First-principles data

Formula; Symmetry; Case; Method; Remark; Result
CuO₆Sn₂Zn₃; P4mm; -; DFT-LDA; -; density of states within about 0.4 eV of the Fermi level 0.321 states/eV per atom
Au₆Sn₅; C2/c; -; PET-OMat-S (machine-learned potential); -; volume 23.4 Å³ per atom
CuPdRhSc; Pmmm; -; PET-OMat-S (machine-learned potential); -; bulk modulus 144 GPa
Ru(0001)/orthorhombic perovskite-type NaTaO₃(120) interface; -; -; r2SCAN+rVV10; this method failed a lab check: a work of adhesion's change between two substrates; "work of separation 1.23 J/m²; work of adhesion (at most twice the metal's surface energy) 1.23 J/m²; contact angle 128 degrees"
Cl₁₀Gd₆Ir; P-1; -; r2SCAN+rVV10; -; "mean Bader basin volume (Gd) 18.1 Å³; mean Bader basin volume (Ir) 34.7 Å³; mean Bader basin volume (Cl) 32.7 Å³"
ZrCo2Si2; I4/mmm; (101) surface, ending in Co over Si and, on the other side, ending in Zr over Co; r²SCAN; -; "mean surface energy 2.77 J/m²; mean tensile surface stress averaged over directions 1.1 N/m"
SrMg2MoN4; Pmn21; at 300 K; r²SCAN; -; "frequency below which heat is carried (50%) 52 cm-1; frequency below which heat is carried (90%) 190 cm-1"
AlAuCa₂; P2₁/m; -; r²SCAN; -; "mean Bader basin volume (Ca) 16.3 Å³; mean Bader basin volume (Au) 43.6 Å³; mean Bader basin volume (Al) 31.9 Å³"
Sr6Cr9O2S22; R-3; -; r²SCAN; -; "magnetisation 0.29 T; spin polarisation at Fermi level 98 %"
Hf2RhZn; P4/mmm; -; r²SCAN; -; "mean Bader basin volume (Hf) 14.7 Å³; mean Bader basin volume (Rh) 21.9 Å³; mean Bader basin volume (Zn) 18.6 Å³"
AlBGaP₃; C222₁; -; optB88-vdW; doubtful: it includes the strain energy of another functional's geometry; formation energy -0.42 eV per atom
BiRhSm; Pnma; -; r²SCAN; -; "elastic constant (C11) 141 GPa; elastic constant (C12) 59.2 GPa; elastic constant (C13) 66.1 GPa; elastic constant (C22) 156 GPa; elastic constant (C23) 120 GPa; elastic constant (C33) 160 GPa"
CMgN₂; Pnma; -; r²SCAN; -; "mean Bader basin volume (Mg) 5.0 Å³; mean Bader basin volume (C) 5.5 Å³; mean Bader basin volume (N) 15.9 Å³"
Tl3VS4; I-43m; -; MS2; -; formation energy -0.60 eV per atom
Br₆KNaTe; P312; -; r2SCAN+rVV10; -; "energy above hull 42 meV/atom; cohesive energy 2.54 eV/atom; density 3.54 g/cm³; formation energy with spin-orbit coupling -1.040 eV/atom"
TlDySe2; R-3m; Dy on Tl's site; r2SCAN+rVV10 with HSE06 band edges; "further charges may be stable; 4f levels left out"; "transition level above valence band (+2/+1) 1.34 eV; transition level below conduction band (+2/+1) 0.36 eV; transition level above valence band (+1/0) 1.53 eV; transition level below conduction band (+1/0) 0.17 eV"